DFT results

crystal  symmetry  functional  computed bandgap [eV]
SrAs2O6  P63/mcm  r²SCAN  4.4